Os2RuP12 (space group P-1, no. 2) by DFT-PBEsol => unit cell volume 231.4 Å³, number of atoms in the cell 15, volume per atom 15.42 Å³
CrMnSb (space group F-43m) by r2SCAN+rVV10 => volume of the unit cell 238.8 Å³, number of atoms in the cell 12
V2Mg3O5 (space group R-3m, no. 166) by DFT-r2SCAN => unit cell volume (hexagonal axes, 30 atoms) 285.6 Å³
IrBaTe3 (space group Pc, no. 7) by DFT-r2SCAN => unit cell volume (20 atoms) 681.6 Å³, volume per atom 34.08 Å³
InBa3S4Cl (space group I4/mcm, no. 140) by DFT-PBEsol => volume of the conventional unit cell 976.7 Å³, number of atoms in the cell 36
CdLiCsS2 (space group I-4m2, no. 119) by DFT-r2SCAN => unit cell volume (10 atoms) 259.2 Å³
elemental iron (Fe) (space group Im-3m, no. 229) by MACE-MPA-0 (machine-learned potential) => volume of the unit cell 23.80 Å³, number of atoms in the cell 2
MgS2O6Cl2 (space group P-3, no. 147) by optB86b-vdW => volume of the unit cell 204.7 Å³, number of formula units Z 1